Simulation summary

Calculations on melt-quenched amorphous SiC0.806N0.972 (2.756 g/cc) with r2SCAN+rVV10 (remark: a learned potential made the glass) yield a S_vib at T = 300 K of 1.164 k_B per atom and a zero-point energy of 115 meV per atom. Calculations on Ba2FeSnO6 (Fm-3m) with r2SCAN+U yield an energy above the hull (EAH) of 57 meV per atom, a DOS(EF) of 0.20 per eV per atom, a band-structure Sommerfeld coefficient γ_band of 4.7 mJ/(mol K²), a volumetric mass density of 6.80 g/cm³ and a ΔEf with SOC of -2.320 eV per atom. Calculations on LaPt2Sn2 (P21/m) with r2SCAN yield an energy above the hull (EAH) of 0.0 meV per atom, an E_coh of 5.35 eV per atom, a DOS(EF) of 0.49 per eV per atom, a band-structure Sommerfeld coefficient γ_band of 5.80 mJ/(mol K²), a volumetric mass density of 11.17 g/cm³ and a ΔEf with SOC of -0.965 eV per atom. With r2SCAN, we obtain for Zr6ZnSn (Pm-3) an energy above the hull (EAH) of 44 meV per atom, an E_coh of 5.11 eV per atom, a DOS(EF) of 1.02 per eV per atom, a band-structure Sommerfeld coefficient γ_band of 19.20 mJ/(mol K²), a volumetric mass density of 7.03 g/cm³ and a ΔEf with SOC of -0.251 eV per atom. With r2SCAN+rVV10, we obtain for Ag3F6S (Cmc21) an energy above the hull (EAH) of 135 meV per atom, an E_coh of 3.07 eV per atom, a DOS(EF) of 0.03 per eV per atom, a band-structure Sommerfeld coefficient γ_band of 0.7 mJ/(mol K²) and a volumetric mass density of 5.40 g/cm³. Calculations on O12Rb2Te3Y (R-3m) with r2SCAN yield an energy above the hull (EAH) of 47 meV per atom, an E_coh of 4.19 eV per atom, a DOS(EF) of 0.33 per eV per atom, a band-structure Sommerfeld coefficient γ_band of 14.0 mJ/(mol K²), a volumetric mass density of 4.82 g/cm³ and a ΔEf with SOC of -1.593 eV per atom. With r2SCAN, we obtain for AsGaNi14 (P4/mmm) an energy above the hull (EAH) of 45 meV per atom, an E_coh of 4.51 eV per atom, a DOS(EF) of 1.18 per eV per atom, a band-structure Sommerfeld coefficient γ_band of 44.6 mJ/(mol K²) and a volumetric mass density of 9.25 g/cm³. With PBEsol+DMFT, we obtain for C2Nb2TaW (P3m1) a coefficient of the T-linear term in the electronic heat capacity of 5.862 mJ/(mol K²).